Within r2SCAN with HSE06's shift, a-Sn0.44In0.39Ga0.17Ox (remark: a learned potential made the glass) is found to have a refractive index at 633 nm of 2.051.